Simulation summary

Crystal	Space group	Method	⟨ε_∞⟩
SrMg2Ti2O7	Imm2	DFT (r2SCAN)	4.57